First-principles data

r2SCAN+SOC run on PdRhScMg(1 1 0) slab [#216], thickness t = 11.2 Å finished: work function = 4.0 eV